r²SCAN+D4 gives Ta4C3S2 (P-3m1) a magnetic moment of 0.00 μB/formula unit.
rev-vdW-DF2 gives D03 Fe3Ga (Fm-3m) a magnetic moment of 5.99 μB/formula unit.
PBEsol gives Ce2NbVO8 (I-4) (remark: another spin order may be lower) a magnetic moment of 2.00 μB/formula unit.
r2SCAN predicts that NaYSe$_{2}$ (R$\bar{3}$m) has a magnetic moment of 0.00 μB/formula unit.